With r²SCAN+rVV10, we obtain for InHCl (space group I4/mmm) a field gradient Vzz (In) of -6.87 ×10²¹ V/m², a field gradient's asymmetry (In) of 0.00, a quadrupole coupling size (In) of 128 MHz, a highest NQR line (In) of 21.4 MHz, a field gradient Vzz (H) of 3.15 ×10²¹ V/m² and a field gradient's asymmetry (H) of 0.00.

With r2SCAN, we obtain for Ba3Ga2GeSi (space group Imm2) a field gradient Vzz (Ge) of 5.15 ×10²¹ V/m², a field gradient's asymmetry (Ge) of 0.95, a quadrupole coupling size (Ge) of 24.4 MHz, a highest NQR line (Ge) of 3.75 MHz, a field gradient Vzz (Si) of 2.08 ×10²¹ V/m² and a field gradient's asymmetry (Si) of 0.83.

With r²SCAN+rVV10, we obtain for orthorhombic LuCs₃As₂ (space group Ibam, No. 72) a field gradient Vzz (Lu) of -14.2 ×10²¹ V/m², a field gradient's asymmetry (Lu) of 0.24, a quadrupole coupling size (Lu) of 1195 MHz, a highest NQR line (Lu) of 255 MHz, a field gradient Vzz (As) of 4.77 ×10²¹ V/m² and a field gradient's asymmetry (As) of 0.17.

With r2SCAN, we obtain for Rh2SbO6 (space group P42/mnm) a field gradient Vzz (Rh) of -2.38 ×10²¹ V/m², a field gradient's asymmetry (Rh) of 0.80, a field gradient Vzz (Sb) of 7.51 ×10²¹ V/m², a field gradient's asymmetry (Sb) of 0.24, a quadrupole coupling size (Sb) of 98.6 MHz and a highest NQR line (Sb) of 29.2 MHz.

With r2SCAN, we obtain for ScZnGa2 (space group P4/mmm) a field gradient Vzz (Sc) of -0.02 ×10²¹ V/m², a field gradient Vzz (Zn) of 2.48 ×10²¹ V/m², a field gradient's asymmetry (Zn) of 0.00, a quadrupole coupling size (Zn) of 7.31 MHz, a highest NQR line (Zn) of 2.19 MHz and a field gradient Vzz (Ga) of 6.84 ×10²¹ V/m².

With r2SCAN, we obtain for Eu2Mn5Al12 (space group R-3m) a field gradient Vzz (Eu) of -4.35 ×10²¹ V/m², a field gradient's asymmetry (Eu) of 0.00, a quadrupole coupling size (Eu) of 94.9 MHz and a highest NQR line (Eu) of 28.5 MHz.

With r²SCAN+rVV10, we obtain for tetragonal ZnAg₂GeTe₄ (space group I4̄2m, No. 121) a field gradient Vzz (Ag) of -3.64 ×10²¹ V/m², a field gradient's asymmetry (Ag) of 0.00, a field gradient Vzz (Zn) of 1.44 ×10²¹ V/m², a field gradient's asymmetry (Zn) of 0.00, a quadrupole coupling size (Zn) of 4.25 MHz and a highest NQR line (Zn) of 1.27 MHz.

Calculations on ScInSn (space group Cmcm) with r2SCAN yield a field gradient Vzz (Sc) of 0.19 ×10²¹ V/m², a field gradient's asymmetry (Sc) of 0.40, a quadrupole coupling size (Sc) of 1.02 MHz, a highest NQR line (Sc) of 0.215 MHz, a field gradient Vzz (In) of 2.33 ×10²¹ V/m² and a field gradient's asymmetry (In) of 0.40.